{"compound": "Pb2IClF2", "space_group": "P4mm", "method": "r2SCANh", "volume of the unit cell (6 atoms) [Å³]": 141.9}
{"compound": "MgCd2Zn3S6", "space_group": "P3m1, no. 156", "method": "PBEsol", "volume of the unit cell [Å³]": 258.6, "number of atoms in the cell": 12}